1. NaIrSn2 in Cmcm: rev-vdW-DF2 cell volume V (16 atoms) 347.4 Å³